{"formula": "Bi", "sg": "Im-3m", "xc": "r2SCAN+rVV10", "Bi 6s projected DOS at the Fermi level (states/eV per Bi atom)": 0.026, "Bi 6p projected DOS at the Fermi level (states/eV per Bi atom)": 0.57}
{"formula": "C12H22Er2O23", "sg": "P1", "xc": "r2SCAN+rVV10", "effective mass of electrons [m₀]": 7.80}